{"compound": "Cu2V6O15", "space_group": "P-1", "method": "DFT (r2SCAN)", "magnetic moment [μ_B/atom]": 0.0}
{"compound": "monoclinic antimony pentafluoride", "space_group": "C2/c, No. 15", "method": "rev-vdW-DF2", "magnetic moment [μ_B/atom]": 0.0}
{"compound": "Ni5Si2", "space_group": "P4/mmm", "method": "DFT (r2SCAN)", "magnetic moment [μ_B/atom]": 0.0}
{"compound": "orthorhombic Ga4NiEr", "space_group": "Cmcm, No. 63", "method": "DFT (PBEsol)", "remark": "4f moments left out", "magnetic moment [μ_B/atom]": 0.0}
{"compound": "cubic FeCr3", "space_group": "Pm-3n, No. 223", "method": "DFT (r2SCAN)", "magnetic moment [μ_B/atom]": 0.5}
{"compound": "orthorhombic Co3AgO6", "space_group": "Cmcm, No. 63", "method": "DFT (r2SCAN)", "remark": "the magnetic order is undecided", "magnetic moment [μ_B/atom]": 0.2}
{"compound": "orthorhombic MnSr2S3", "space_group": "Pnma, No. 62", "method": "DFT (r2SCAN)", "magnetic moment [μ_B/atom]": 0.0}
{"compound": "orthorhombic Fe2B7", "space_group": "Pbam, No. 55", "method": "DFT (r2SCAN)", "magnetic moment [μ_B/atom]": 0.0}
{"compound": "orthorhombic Ni3ScB2", "space_group": "Imma, No. 74", "method": "DFT (r2SCAN)", "magnetic moment [μ_B/atom]": 0.0}
{"compound": "Fe3CoMnNi", "space_group": "P4mm", "system": "+1.6% biaxial strain in the (001) plane, other dimensions held", "method": "rMS-RPBEl", "magnetic moment [μ_B/atom]": 1.9}
{"compound": "orthorhombic Ga2Fe3Mn3", "space_group": "Pmmm, No. 47", "method": "DFT (r2SCAN)", "magnetic moment [μ_B/atom]": 0.0}
{"compound": "monoclinic Cu3CaBa2F14", "space_group": "C2/c, No. 15", "method": "DFT (r2SCAN)", "magnetic moment [μ_B/atom]": 0.0}